Crystal	Space group	Theory	Result
Hf2Mn	P-3m1, trigonal	DFT-r2SCAN	hull distance 182 meV per atom; cohesive energy of the solid 5.23 eV atom⁻¹; total density of states (TDOS) at EF 0.39 per eV per atom; bare Sommerfeld coefficient 2.73 mJ/(mol K²); ρ 11.74 g/cm³; formation energy with SOC 0.084 eV atom⁻¹
La5Zn3	P4/mmm	DFT-r2SCAN	hull distance 3 meV per atom; cohesive energy of the solid 3.27 eV atom⁻¹; total density of states (TDOS) at EF 0.85 per eV per atom; bare Sommerfeld coefficient 15.92 mJ/(mol K²); ρ 6.31 g/cm³
Na2AlOsO6	Fm-3m, cubic	DFT-r2SCAN	hull distance 37 meV per atom; cohesive energy of the solid 4.99 eV atom⁻¹; total density of states (TDOS) at EF 0.27 per eV per atom; bare Sommerfeld coefficient 6.3 mJ/(mol K²); ρ 5.71 g/cm³; formation energy with SOC -1.902 eV atom⁻¹
V2Pd5Pt	Pbam, orthorhombic	DFT-r2SCAN	hull distance 13 meV per atom; cohesive energy of the solid 4.77 eV atom⁻¹; total density of states (TDOS) at EF 0.74 per eV per atom; bare Sommerfeld coefficient 13.92 mJ/(mol K²); ρ 11.75 g/cm³; formation energy with SOC -0.324 eV atom⁻¹
VMn4Ru	C2, monoclinic	DFT-r2SCAN	hull distance 253 meV per atom; cohesive energy of the solid 3.90 eV atom⁻¹; total density of states (TDOS) at EF 0.91 per eV per atom; bare Sommerfeld coefficient 12.90 mJ/(mol K²); ρ 7.54 g/cm³
Sc5P4O	I4	DFT-r2SCAN	hull distance 84 meV per atom; cohesive energy of the solid 5.58 eV atom⁻¹; total density of states (TDOS) at EF 0.20 per eV per atom; bare Sommerfeld coefficient 4.7 mJ/(mol K²); ρ 3.46 g/cm³
Ca2AgSi	P21/m, monoclinic	DFT-r2SCAN	hull distance 60 meV per atom; cohesive energy of the solid 3.33 eV atom⁻¹; total density of states (TDOS) at EF 0.59 per eV per atom; bare Sommerfeld coefficient 5.56 mJ/(mol K²); ρ 3.51 g/cm³
Pd6SnSbTe	I4mm, tetragonal	DFT-r2SCAN	hull distance 32 meV per atom; cohesive energy of the solid 4.06 eV atom⁻¹; total density of states (TDOS) at EF 0.30 per eV per atom; bare Sommerfeld coefficient 6.30 mJ/(mol K²); ρ 9.89 g/cm³; formation energy with SOC -0.422 eV atom⁻¹
Pt6InBi	P4/mmm, tetragonal	DFT-r2SCAN	hull distance 44 meV per atom; cohesive energy of the solid 5.09 eV atom⁻¹; total density of states (TDOS) at EF 0.37 per eV per atom; bare Sommerfeld coefficient 6.96 mJ/(mol K²); ρ 18.4 g/cm³; formation energy with SOC -0.169 eV atom⁻¹
La2NS	C2/m, monoclinic	DFT-r2SCAN	hull distance 81 meV per atom; cohesive energy of the solid 5.82 eV atom⁻¹; total density of states (TDOS) at EF 0.35 per eV per atom; bare Sommerfeld coefficient 3.28 mJ/(mol K²); ρ 6.03 g/cm³
La4Pd12Ga	Im-3m, cubic	DFT-r2SCAN	hull distance 0.0 meV per atom; cohesive energy of the solid 4.85 eV atom⁻¹; total density of states (TDOS) at EF 0.24 per eV per atom; bare Sommerfeld coefficient 9.7 mJ/(mol K²); ρ 9.93 g/cm³
Zr2TiGa2	Immm	DFT-r2SCAN	hull distance 68 meV per atom; cohesive energy of the solid 4.90 eV atom⁻¹; total density of states (TDOS) at EF 0.62 per eV per atom; bare Sommerfeld coefficient 7.35 mJ/(mol K²); ρ 6.44 g/cm³